Calculated properties

GGA-PBEsol predicts that AuNdO2 (R-3m, rhombohedral) has a magnetization M of 0.7 μB/atom. r²SCAN+rVV10 gives Cs2GeO2Se (P-1) a magnetization M of 0.0 μB/atom. GGA-PBEsol gives TiFe2Cr (P4/mmm, tetragonal) a magnetization M of 0.4 μB/atom. HSE predicts that Cu2ZnBSe3Cl (Pmn21) has a magnetization M of 0.0 μB/atom. r²SCAN predicts that LaSc2O4 (Cmcm, orthorhombic) has a magnetization M of 0.0 μB/atom. r²SCAN gives Ca8N (Fm-3m) a magnetization M of 0.1 μB/atom. r²SCAN+U gives rhombohedral Fe2(SO4)3 a magnetization M of 0.0 μB/atom. r²SCAN+U gives La6Zn4O13 (Ima2) a magnetization M of 0.0 μB/atom. r²SCAN predicts that Nb3P6TeO24 (R3, rhombohedral) has a magnetization M of 0.0 μB/atom. r²SCAN+rVV10 gives Cs2Rh3S4 (Fmmm) a magnetization M of 0.0 μB/atom. r²SCAN gives Sc2S (Pnma, orthorhombic) (remark: the magnetic order is undecided) a magnetization M of 0.1 μB/atom. r²SCAN+rVV10 predicts that NbS3-I has a magnetization M of 0.0 μB/atom. r²SCAN predicts that V4Mn3Ni (Pmmm, orthorhombic) has a magnetization M of 0.2 μB/atom. r²SCAN predicts that GdFe2Si2 (I4/mmm, tetragonal) (remark: doubtful: the cell isn't fully relaxed) has a magnetization M of 0.9 μB/atom. LDA predicts that Sc3CoAg2 (P4/mmm, tetragonal) has a magnetization M of 0.0 μB/atom. EV93 predicts that Fe6Co3Ni3Pt2 (Amm2, orthorhombic) has a magnetization M of 1.8 μB/atom.